Compound, Symmetry, Theory, Elastic shear modulus [GPa], Young's modulus (Y) [GPa], Poisson's ratio, D_calc [g/cc], Modulus of hydrostatic compression [GPa], Universal elastic anisotropy index
hexagonal BaLaSi4N7, P6_3mc, DFT (r2SCAN), 83.8, 215, 0.28, 4.84, 165, 0.08